Formula  Space group  System  Method  Remark  Result  measured
body-centered cubic Ta  -  -  r2SCAN  -  total e–ph coupling constant 1.02; superconducting transition temperature 8.7 K; T<sub>c</sub>^aniso 9.0 K; superconducting transition temperature from the McMillan formula 8.8 K; Allen–Dynes T<sub>c</sub> 9.2 K; Δ<sub>SC</sub> 1.5 meV  electron–phonon coupling constant = 0.69 (tunnelling), superconducting temperature = 4.48 K (bcc)
BiSn<sub>4</sub>S<sub>5</sub>  I4, No. 79  -  r²SCAN+rVV10  elastically unstable  stiffness coefficient c<sub>11</sub> 96.6 GPa; stiffness coefficient c<sub>12</sub> 23.7 GPa; stiffness coefficient c<sub>13</sub> 13.4 GPa; stiffness coefficient c<sub>33</sub> 74.1 GPa; stiffness coefficient c<sub>44</sub> -4.3 GPa; stiffness coefficient c<sub>66</sub> 22.0 GPa  -
InTeS  Cmcm, No. 63  at 3 GPa  HISS  -  lowest zone-center optical phonon frequency (negative if imaginary) -59.93 cm^-1  -
Ag<sub>2</sub>BeGeS<sub>4</sub>  I-4, No. 82  strontium substitutional on silver, Wyckoff position 2c at (0, 0.5, 0.25), growth conditions giving the defect its lowest formation energy  r²SCAN with HSE06 band edges  further charges may be stable  defect formation energy of the +1 charge state for E<sub>F</sub> at the valence band edge 0.11 eV; defect formation energy of the -1 charge state for E<sub>F</sub> at the valence band edge 4.41 eV  -